Calculated properties

Within r2SCAN+rVV10, orthorhombic CaBiO2Cl (Cmcm) is found to have a unit cell volume (Z = 4) of 363.8 Å³.
Within DFT (PBE), tetragonal PZT 50/50 (I4mm) is found to have a unit cell volume of 281.5 Å³ and a number of atoms in the cell of 20.
cubic LaYCuZn (F-43m) was studied in MS2, where its cell volume (16 atoms) equals 371.0 Å³.
Within DFT (r2SCAN), trigonal InAl5As3Sb3 (P3m1) is found to have a unit cell volume of 324.4 Å³ and a number of formula units Z of 1.
cubic double perovskite Ba2ZnUO6 was studied in r2SCAN+rVV10, where its unit cell volume equals 585.2 Å³ and its number of formula units Z equals 4.
rhombohedral chromium diboride (R-3m) was studied in DFT (r2SCAN), where its cell volume V (hexagonal axes, Z = 15) equals 350.6 Å³.
Within DFT (PBEsol), orthorhombic Zr2Nb3CN4 (Immm) is found to have a volume of the unit cell of 221.8 Å³ and a number of formula units Z of 2.
Within PBE+D3(BJ), trigonal In2GaTe4 (P3m1) is found to have a conventional cell volume of 231.3 Å³, a number of atoms in the cell of 7 and a volume per atom of 33.05 Å³.
hexagonal silicon carbide (P-6m2) was studied in non-SCC DFTB (tight binding), where its volume of the unit cell (2 atoms) equals 23.25 Å³.
hexagonal B3N2P (P6_3/mmc) was studied in DFT-LDA, where its unit cell volume (12 atoms) equals 130.7 Å³ and its volume per atom equals 10.89 Å³.
CsZnNbTe4 (I-4) was studied in DFT (r2SCAN), where its volume of the unit cell equals 543.3 Å³ and its number of atoms in the cell equals 14.
tetragonal Sc5CN4 (I4/m) was studied in DFT (r2SCAN), where its unit cell volume (Z = 2) equals 234.8 Å³.
Within PET-OMAD-S (machine-learned potential), half-Heusler LiInSn (F-43m) is found to have a cell volume of 297.9 Å³ and a number of formula units Z of 4.
tetragonal Ba2Lu2O5 (P4/mmm) was studied in DFT (r2SCAN), where its volume of the conventional unit cell equals 154.5 Å³ and its number of formula units Z equals 1.
Within r2SCAN+D4, β-germanium disulfide (P2_1/c) is found to have a unit cell volume of 1255 Å³ and a number of atoms in the cell of 48.
cubic Ga4SbP3 (P-43m) was studied in MS-PBEl, where its unit cell volume equals 181.0 Å³ and its number of formula units Z equals 1.
Within r2SCAN+rVV10, monoclinic K2PaCl6 (P2_1/c) is found to have a unit-cell volume (18 atoms) of 549.7 Å³.
L21 CuAuZn2 was studied in DFT (r2SCAN), where its unit cell volume (16 atoms) equals 226.2 Å³.
Within EAM (force field), CoAl5 (R-3c) is found to have a unit-cell volume (hexagonal axes, Z = 6) of 525.5 Å³.
NbCu2 (P6/mmm) was studied in hybrid DFT (HSE06), where its cell volume equals 40.86 Å³, its number of atoms in the cell equals 3 and its volume per atom equals 13.62 Å³.
Within DFT (PBEsol), orthorhombic W2Ru3Ag3 (Amm2) is found to have a cell volume V of 240.2 Å³ and a number of formula units Z of 2.
Within DFT (PBEsol), Tl3ClBr2 (P-6m2) is found to have a unit cell volume (Z = 1) of 201.7 Å³.
Within DFT-LDA, tetragonal Sc3Y2N5 (I4/mmm) is found to have a cell volume V (Z = 2) of 245.5 Å³ and a volume per atom of 12.27 Å³.
LaGaO3 (Imma) was studied in DFT (PBE), where its unit-cell volume equals 244.0 Å³, its number of atoms in the cell equals 20 and its volume per atom equals 12.20 Å³.